First-principles data

r²SCAN gives Y3Zr2N4 [C2/m] a net magnetic moment μ of 0.00 μB per atom.